{"compound": "scheelite CaWO4 (101) surface", "system": "thickness t = 9.5 Å", "method": "r²SCAN", "surface energy [J/m²]": 0.70}
{"compound": "ordered Zr0.75Ti0.25N (01-12) surface", "space_group": "R-3m", "system": "terminated by a half layer of N over a half layer of Zr, a half layer of N and ZrTi", "method": "r²SCAN", "surface energy [J/m²]": 2.22}
{"compound": "Ti3Al2O", "space_group": "P4132", "system": "(100) surface", "method": "r²SCAN", "surface energy [J/m²]": 2.14}
{"compound": "LiGaAl2O5 (211) surface", "space_group": "Ima2", "method": "r²SCAN", "surface energy [J/m²]": 1.23}
{"compound": "YGe3 (111) surface", "space_group": "Cmcm", "method": "r²SCAN", "surface energy [J/m²]": 0.98}
{"compound": "TiNbMnRu (110) surface", "space_group": "P4mm", "system": "thickness t = 10.7 Å", "method": "GGA-PBEsol", "surface energy [J/m²]": 2.87}
{"compound": "Y5Ir3", "space_group": "P4/ncc", "system": "(221) surface", "method": "r²SCAN", "surface energy [J/m²]": 1.24}
{"compound": "CsIrS2 (11-20) surface", "space_group": "P63/mmc", "system": "thickness t = 9.4 Å", "method": "r²SCAN", "surface energy [J/m²]": 0.66}
{"compound": "pavonite (AgBi3S5)", "system": "(11-1) surface plane, terminated by S over BiS", "method": "r²SCAN", "surface energy [J/m²]": 0.35}
{"compound": "NbRh3 (110) surface", "space_group": "Pm-3m", "system": "terminated by a half layer of Rh over NbRh", "method": "r²SCAN", "surface energy [J/m²]": 2.80}
{"compound": "Mo2B3 (010) surface", "space_group": "Cmcm", "system": "terminated by Mo over B", "method": "r²SCAN", "surface energy [J/m²]": 2.57}
{"compound": "Ta3W2C5 (010) surface", "space_group": "Immm", "system": "thickness t = 4.4 Å", "method": "r2SCAN+D3(BJ)", "remark": "doubtful: it includes the strain energy of another functional's geometry", "surface energy [J/m²]": 1.93}
{"compound": "beta-RbCrCl3 (110) surface", "space_group": "C2/m", "system": "thickness t = 12.0 Å", "method": "GGA-PBEsol", "remark": "not the ground state", "surface energy [J/m²]": 0.08}
{"compound": "Sb4Se2S (10-17) surface", "space_group": "R-3m", "method": "r2SCAN+D4", "surface energy [J/m²]": 0.43}
{"compound": "LaInOSe2 (110) surface", "space_group": "Aem2", "system": "thickness t = 7.9 Å", "method": "r²SCAN", "surface energy [J/m²]": 0.62}
{"compound": "ZrMo2 Laves phase (111) surface", "system": "terminated by a half layer of Mo over Zr", "method": "r²SCAN", "surface energy [J/m²]": 2.90}
{"compound": "Sc3S2 (01-15) surface", "space_group": "R-3m", "method": "r²SCAN", "surface energy [J/m²]": 0.73}
{"compound": "La3P2Te (10-12) surface", "space_group": "P-3m1", "system": "terminated by La over LaP2Te", "method": "r2SCAN+rVV10", "surface energy [J/m²]": 0.77}
{"compound": "CsSnBi (210) surface", "space_group": "Pnma", "method": "r²SCAN", "surface energy [J/m²]": 0.15}
{"compound": "HfPdZn4 (110) surface", "space_group": "P4/mmm", "system": "thickness t = 10.6 Å", "method": "PET-OMAD-S (machine-learned potential)", "surface energy [J/m²]": 1.40}
{"compound": "In2Al3BiSb4 (11-20) surface", "space_group": "R3m", "method": "r2SCAN+rVV10", "surface energy [J/m²]": 0.59}
{"compound": "α-Zr2O(PO4)2 (201) surface", "method": "r²SCAN", "surface energy [J/m²]": 0.79}
{"compound": "rock-salt RbF (110) surface", "space_group": "Fm-3m", "system": "terminated by a half layer of RbF over RbF", "method": "r²SCAN", "surface energy [J/m²]": 0.31}
{"compound": "AsSe2 (001) surface", "space_group": "C2/m", "system": "terminated by Se over Se and As", "method": "r2SCAN+rVV10", "surface energy [J/m²]": 0.17}